Computed values

Calculations on rock-salt scandium monoantimonide with PBEsol + spin-orbit coupling yield a median phonon energy weighted by contribution to the resistivity at 77 K of 11 meV.
Calculations on Pd2PtAg in Cmmm with r2SCAN yield a median phonon energy weighted by contribution to the resistivity at 77 K of 12 meV.
With r2SCAN, we obtain for MgNi3Si6 in R-3m a median phonon energy weighted by contribution to the resistivity at 77 K of 18 meV.
With r2SCAN, we obtain for Ti2MnRh2CuGa2 in P-4m2 a median phonon energy weighted by contribution to the resistivity at 77 K of 14 meV.
Calculations on Sc8InS4 in I4/m with r2SCAN yield a median phonon energy weighted by contribution to the resistivity at 77 K of 15 meV.
With r2SCAN, we obtain for L12 ScGa3 in Pm-3m a median phonon energy weighted by contribution to the resistivity at 77 K of 15 meV.
With r2SCAN, we obtain for CaNi2Si in P63/mmc a median phonon energy weighted by contribution to the resistivity at 77 K of 17 meV.
Calculations on MoSi2-type Hf2Cu in I4/mmm with PBEsol + spin-orbit coupling yield a median phonon energy weighted by contribution to the resistivity at 77 K of 11 meV.